r²SCAN+rVV10 run on YAgBi2 (space group P4/nmm) finished: net moment = 0.00 μB/formula unit
r²SCAN+rVV10 run on C24H28Ni2 (space group P-1) finished: total magnetic moment per formula unit = 0.00 μB
r²SCAN run on NH4SnI5 (space group P-42m) finished: magnetic moment = 0.00 μB/formula unit
HSEsol run on MgTiS2Cl2 (space group P-3m1) finished: total magnetic moment = 0.00 μB per formula unit
BLYP run on Cr2O3 (space group R-3c) finished: magnetic moment = 0.00 μB/formula unit
r²SCAN run on Ca7Cd3N2 (space group Cmmm) finished: net magnetic moment = 0.00 μB/formula unit
r²SCAN+rVV10 run on C14H14CoN8O2 (space group P21/c) finished: magnetic moment = 0.00 μB per formula unit
r²SCAN+D3(BJ)-ATM run on Zr2VC (space group P63/mmc) (remark: another spin order may be lower) finished: magnetic moment = 1.51 μB per formula unit
r²SCAN+rVV10 run on Pb2CdO2Cl2 (space group C2/m) finished: magnetic moment per formula unit = 0.00 μB
r²SCAN run on Pb3NiNb2O9 (space group Cm) (remark: another spin order may be lower) finished: net magnetic moment = 2.01 μB per formula unit
GGA-PBEsol run on Na5Ca7Co4N12 (space group Pm) (remark: the magnetic order is undecided) finished: total spin moment per formula unit = 0.46 μB
HSE run on Zr3CrSe6 (space group R-3) (remark: another spin order may be lower) finished: net moment per formula unit = 4.33 μB
HSE run on LuCu2O4 (space group I41/a) (remark: other calculations of this phase find no net moment) finished: magnetic moment = 1.00 μB per formula unit
r²SCAN run on CdMo6S8 (space group R-3) finished: magnetic moment per formula unit = 0.00 μB
r²SCAN+rVV10 run on Pa2Se4I (space group Ima2) finished: magnetic moment = 1.00 μB/formula unit
GGA-PBEsol run on Na2BeC4 (space group I-42d) finished: net moment per formula unit = 0.00 μB